DFT results

- Sr-Mg-In compound Sr2Mg6In3 [P-62m, no. 189]: DFT-r2SCAN width of hyperbolic range 0.00 eV, mean interband ε2 from 800 to 2500 nm 42
- hexagonal La2O2S [P-3m1, no. 164], holes: HSE06 + SOC highest power factor over relaxation time (with a coefficient of at least 100 microvolt per K, 300 K) 9.7 ×10¹⁰ W/(m K² s)
- Rh4Pd2In2C (rhodium palladium indium carbide) [I4/mmm, no. 139]: DFT-r2SCAN largest atomic moment 0.12 μB, magnetisation 0.06 T, size of the spin polarisation at Fermi level 15 %
- H4NNaS [R-3m, no. 166]: DFT-HSE06 calculated least direct gap 4.32 eV, calculated band gap with spin-orbit coupling 4.12 eV
- AgCuO2 (silver copper oxide) [C2/m, no. 12], Cl substituting for O, in equilibrium with the phases into which the crystal would decompose: r2SCAN with HSE06 band edges (remark: further charges may be stable) formation energy with Fermi level at valence band top (charge +1) 1.18 eV, formation energy with Fermi level at valence band top (charge 0) 1.73 eV, formation energy with Fermi level at valence band top (charge -1) 3.12 eV
- La2RhIrB2N2 [P-4m2]: DFT-r2SCAN interband ε2 (3 eV) 13, interband ε2 (5 eV) 7.2
- C6H6In2Cl2Se4 [P-1, no. 2], at 1 GPa: CAM-B3LYP+SOC calculated smallest direct gap 6.964 eV
- Ba3Ti2S7 (barium titanium sulfide) [Cmmm, no. 65]: r2SCAN+rVV10 mean electron effective mass 0.24 electron masses